Simulation summary

Crystal & Space group & Theory & Result \\
\hline
VLi$_2$Cl$_4$ & No. 65 & r2SCAN+U & unit cell volume 271.7 Å³; number of atoms in the cell 14; volume per atom 19.41 Å³ \\
CsNaCu6S4 & P1 & r2SCANh & unit cell volume (24 atoms) 435.1 Å³ \\
simple cubic Se & Pm-3m & DFT (r2SCAN) & unit cell volume 22.26 Å³; number of atoms in the cell 1; volume per atom 22.26 Å³ \\
Hf$_2$ScSrN$_4$ & No. 12 & DFT (r2SCAN) & unit cell volume (16 atoms) 206.4 Å³; volume per atom 12.90 Å³ \\
Si$_5$Ge$_3$N$_{16}$ & No. 2 & PET-OMat-S (machine-learned potential) & unit cell volume 191.2 Å³; number of atoms in the cell 24 \\
Zr$_2$Sc$_3$N$_3$O$_4$ & No. 71 & SevenNet-l3i5 (machine-learned potential) & unit cell volume (Z = 2) 326.4 Å³; volume per atom 13.60 Å³ \\
Dy2Pd3ZnSi4 & P-4m2 & HISS & unit cell volume 169.1 Å³; number of atoms in the cell 10 \\
Al$_2$Pt$_3$Y$_2$ & No. 55 & DFT (r2SCAN) & unit cell volume (14 atoms) 261.2 Å³ \\
AlAg$_2$La$_8$ & No. 12 & r2SCAN+SOC & unit cell volume (Z = 2) 704.6 Å³; volume per atom 32.03 Å³ \\
delafossite ScCuO$_2$ & No. 166 & DFT (PBEsol) & unit cell volume (hexagonal axes, 12 atoms) 153.2 Å³ \\
SiGeO4 & Cmmm & RPBE & unit cell volume 109.4 Å³; number of formula units Z 2 \\
Cr$_2$S$_3$O$_{12}$ & No. 148 & DFT (r2SCAN) & unit cell volume (hexagonal axes) 1265 Å³; number of atoms in the cell 102 \\